Calculated properties

mBJ predicts that tetragonal Ca2NiN2 (#139) has a largest local magnetic moment (spin contribution) of 1.213 μ_B.
GGA-PBEsol gives monoclinic CuNiGe3O8 (#8) (-1.5% biaxial strain in the (100) plane) a largest local magnetic moment (spin contribution) of 1.568 μ_B and a mean in-plane normal stress in the tension-positive convention of -6.290 GPa.
HSE06 hybrid DFT gives trigonal Ba3Hf2MoO9 (#164) a largest local magnetic moment (spin contribution) of 1.606 μ_B.
HSE06 hybrid DFT predicts that monoclinic Na2TlFeO4 (#10) has a largest local magnetic moment (spin contribution) of 4.215 μ_B.
r2SCAN meta-GGA predicts that the (001) surface of rutile VO2 (P42/mnm) (4.2 Å film) has a largest local magnetic moment (spin contribution) of 0.916 μ_B.
TASK gives orthorhombic MnSiO3 (#51) (remark: not the ground state) a largest local magnetic moment (spin contribution) of 4.602 μ_B.
mTASK predicts that LaMnSbO6 (P312) (-3% biaxial strain in the (10-10) plane, other dimensions held) has a largest local magnetic moment (spin contribution) of 3.085 μ_B.
GGA-PBEsol gives the (110) surface of MnAlSi (I4mm) (4.2 Å film) a largest local magnetic moment (spin contribution) of 1.938 μ_B.